| Formula | Space group | Method | Result |
|---|---|---|---|
| hexagonal LaZnSi | P6̄m2 | GGA-PBEsol | unit cell volume 65.31 Å³; number of atoms in the cell 3 |
| orthorhombic TaNbN₂ | Imm2 | r²SCAN | volume of the unit cell 173.1 Å³; number of formula units Z 4 |
| monoclinic Mg₂SnGeO₆ | Cm | GGA-PBEsol | unit cell volume 236.5 Å³; number of formula units Z 2 |
| tetragonal MgRuPdSb | P4/nmm | r²SCAN | cell volume (Z = 2) 129.4 Å³ |
| LaAl | Cmcm | revTPSS | volume of the unit cell (Z = 8) 413.1 Å³; volume per atom 25.82 Å³ |
| SrPd2Si2 | P4/nmm | HSEsol | unit cell volume (Z = 2) 179.8 Å³; volume per atom 17.98 Å³ |
| tetragonal Ac₂PtHg₄In₄ | P4/mmm | r²SCAN | unit cell volume 296.2 Å³; number of formula units Z 1 |
| rhombohedral ZnAlAsS | R3m | HSE | unit cell volume (hexagonal axes, 12 atoms) 258.0 Å³ |